Computed values

compound	symmetry	functional	result
Ru3Sn2Si	Cmmm, No. 65	r2SCAN meta-GGA	volume of the unit cell (12 atoms) 182.5 Å³; volume per atom 15.21 Å³
PtPd2Au	R-3m, No. 166	EAM (force field)	unit cell volume (hexagonal axes) 183.1 Å³; number of formula units Z 3; volume per atom 15.26 Å³